GFN1-xTB (tight binding) gives Ru (Im-3m) a unit cell volume (2 atoms) of 30.30 Å³ and a volume per atom of 15.15 Å³. r2SCAN gives cesium thallium tantalum sulfide (CsTlTa2S6) (Cm, no. 8) a unit cell volume (20 atoms) of 593.2 Å³ and a volume per atom of 29.66 Å³. PBEsol predicts that FePdPt2 intermetallic (I4/mmm, no. 139) has a unit cell volume (8 atoms) of 113.3 Å³ and a volume per atom of 14.17 Å³. PET-MAD-S 1.6+D3(BJ) (machine-learned potential) predicts that strontium iodide (SrI2) (Pnma, no. 62) has a unit cell volume (Z = 4) of 504.7 Å³ and a volume per atom of 42.06 Å³. PBEsol gives ordered Cd0.5Hg0.5S0.5Se0.5 (R3m, no. 160) a unit cell volume (hexagonal axes, 24 atoms) of 644.6 Å³. PBE gives tungsten rhenium oxide (WReO6) (P4/mmm, no. 123) a unit cell volume of 111.0 Å³ and a number of atoms in the cell of 8. r2SCAN+rVV10 gives RuTeSe (Pmn2_1, no. 31) a unit cell volume (Z = 2) of 123.2 Å³. vdW-DF-cx predicts that gallium selenide (GaSe) (C2/m, no. 12) has a unit cell volume of 587.8 Å³ and a number of formula units Z of 12. r2SCAN gives TaMn4Rh (F-43m) a unit cell volume of 330.7 Å³ and a number of formula units Z of 4. BEEF-vdW predicts that skutterudite iridium triarsenide has a unit cell volume (Z = 8) of 642.2 Å³ and a volume per atom of 20.07 Å³. PBE+D3(BJ) predicts that Al2NP (R3m) has a unit cell volume (hexagonal axes) of 178.3 Å³ and a number of formula units Z of 3. MACE-MPA-0 (machine-learned potential) gives NbCu intermetallic (P-6m2, no. 187) a unit cell volume of 31.65 Å³ and a number of formula units Z of 1. r2SCAN predicts that mercury (Hg) (R-3m, no. 166) has a unit cell volume (hexagonal axes, 3 atoms) of 80.97 Å³ and a volume per atom of 26.99 Å³. HSE06 gives Mn2BaNAs (I4mm, no. 107) (remark: doubtful: it relaxed to a cell whose proportions differ from the given one's by over 8%) a unit cell volume of 219.0 Å³, a number of formula units Z of 2 and a volume per atom of 21.90 Å³. PBEsol predicts that ordered ZnS0.8Se0.2 (R3m, no. 160) has a unit cell volume (hexagonal axes, 30 atoms) of 595.6 Å³ and a volume per atom of 19.85 Å³. r2SCAN gives iron gallium germanide (Fe2Ga5Ge) (Pnnm, no. 58) a unit cell volume (16 atoms) of 249.8 Å³ and a volume per atom of 15.61 Å³.